DFT results

Task: estimate the r2SCAN with HSE06 band edges result for interstitial H in AgZnGaS3 (space group Cm) (in the growth that favours it most).
Answer: ΔH$_{f}$ (E$_{F}$ = E$_{VBM}$ + E$_{g}$/2) 1.35 eV

Task: estimate the r2SCAN result for tetragonal ZnIn$_{2}$SnN$_{4}$ (space group #121).
Answer: B$_{0}$ 144 GPa